Calculated properties

[r2SCAN+rVV10] KBr(100) grown on ZrSiO4(110): work of separation (WoS) = 0.30 J m-2, shortest interatomic distance across the interface = 2.69 Å, interface dipole Δ = -1.19 eV
[DD-r2SCANH+SOC] As1 Ca1 P1 Sr1 Zn1 [Cmc21]: calculated largest energy gap near the Fermi level = 1.616 eV, calculated occupied-unoccupied gap = 1.616 eV